DFT results

crystal & space group & theory & result \\
\hline
Ag2HfVO5 & P4/nmm & r²SCAN+U & conventional cell volume (18 atoms) 233.3 Å³; volume per atom 12.96 Å³ \\
Co3Ni5 & Cmmm & HSE & cell volume V 177.9 Å³; number of formula units Z 2 \\
monoclinic Am$_4$NiCu$_3$ & Pm, monoclinic & r²SCAN & volume of the unit cell (Z = 1) 179.5 Å³ \\
tetragonal ZrZnGa$_2$ & P4/mmm, tetragonal & r²SCAN & cell volume V 66.08 Å³; number of atoms in the cell 4; volume per atom 16.52 Å³ \\
monoclinic MgCd$_3$Se$_4$ & Cm, monoclinic & PET-OMAD-S (machine-learned potential) & unit cell volume 442.6 Å³; number of formula units Z 2 \\
monoclinic C$_9$H$_{10}$As$_2$ & P2$_1$, monoclinic & HSE06+D3 & conventional cell volume (42 atoms) 500.4 Å³ \\
trigonal HgAlSI & P3m1, trigonal & rVV10 & unit cell volume (Z = 1) 119.1 Å³; volume per atom 29.79 Å³ \\
Lu15Co16Ni17 & R-3m & r²SCAN & cell volume (hexagonal axes) 2065 Å³; number of atoms in the cell 144 \\
trigonal NbSi$_3$C$_2$Ge$_2$ & P3m1, trigonal & rev-vdW-DF2 & volume of the conventional unit cell (Z = 2) 234.3 Å³ \\
Co2CuAl5 & Pm & BEEF-vdW & unit cell volume (8 atoms) 107.0 Å³ \\
cubic Mg$_6$Nb$_{21}$C$_{26}$ & Fm-3m, cubic & DFT-LDA & unit cell volume (Z = 4) 2345 Å³; volume per atom 11.06 Å³ \\
hexagonal LaPt & P6$_3$/mmc, hexagonal & GGA-PBEsol & volume of the conventional unit cell 102.7 Å³; number of formula units Z 2 \\
trigonal Co$_5$Pd & P-3m1, trigonal & GGA-PBEsol & unit cell volume 134.6 Å³; number of formula units Z 2 \\
orthorhombic tin dioxide (SnO$_2$) & C222$_1$, orthorhombic & GGA-PBEsol & cell volume 542.1 Å³; number of formula units Z 8 \\
HfMnRhCo & F-43m & PET-OMat-S (machine-learned potential) & unit cell volume (Z = 4) 238.3 Å³ \\
MgScIrNi & F-43m & r²SCAN+rVV10 & unit cell volume (16 atoms) 240.9 Å³; volume per atom 15.06 Å³ \\
tetragonal Y$_5$Ag & P4/mmm, tetragonal & vdW-DF3-opt1 & unit cell volume 170.2 Å³; number of atoms in the cell 6 \\
triclinic C$_4$H$_5$BrClN$_3$ & P-1, triclinic & rVV10 & conventional cell volume 330.3 Å³; number of formula units Z 2; volume per atom 11.80 Å³ \\
rhombohedral Ba2AuN & R3m & r²SCAN & unit-cell volume (hexagonal axes, Z = 3) 336.9 Å³ \\
rhombohedral Ta$_2$NbAg$_6$ & R-3m, rhombohedral & SOGGA & conventional cell volume (hexagonal axes) 444.1 Å³; number of formula units Z 3 \\
hexagonal Ta$_2$V$_3$Cu & P6$_3$/mmc, hexagonal & GGA-PBE & conventional cell volume (12 atoms) 177.7 Å³ \\
triclinic Ba$_2$PbGe$_2$O$_7$ & P-1, triclinic & r²SCAN+rVV10 & unit-cell volume (24 atoms) 423.4 Å³ \\
Sr2MgAsP & Cmc21 & r²SCAN+rVV10 & volume of the unit cell 549.6 Å³; number of formula units Z 4 \\
Pd3Pt4In & I4/mmm & r²SCAN & conventional cell volume (Z = 2) 249.3 Å³ \\
tetragonal Au$_2$ScAsSe$_4$ & I-4, tetragonal & HSE & cell volume 434.1 Å³; number of atoms in the cell 16 \\
β-gallium nitride & - & SevenNet-l3i5+D3(BJ) (machine-learned potential) & unit-cell volume 92.22 Å³; number of atoms in the cell 8; volume per atom 11.53 Å³ \\
rock-salt silver(I) fluoride & - & PBE+D3(BJ) & unit cell volume (Z = 4) 121.4 Å³; volume per atom 15.18 Å³ \\
rhombohedral Sr$_2$GaNbO$_6$ & R-3, rhombohedral & r²SCAN & unit cell volume (hexagonal axes, 30 atoms) 368.1 Å³; volume per atom 12.27 Å³ \\
triclinic C$_{11}$H$_{14}$Cl$_2$N$_2$Sn & P-1, triclinic & r²SCAN+rVV10 & volume of the conventional unit cell 650.4 Å³; number of atoms in the cell 60; volume per atom 10.84 Å³ \\
orthorhombic PtAg$_5$ & Cmmm, orthorhombic & EAM (force field) & cell volume (Z = 2) 195.4 Å³; volume per atom 16.28 Å³ \\
CsGeSbI6 & P312 & HSE & unit cell volume 458.6 Å³; number of formula units Z 1 \\
Ag2Se3 & R-3m & rVV10 & volume of the unit cell (hexagonal axes) 328.2 Å³; number of atoms in the cell 15 \\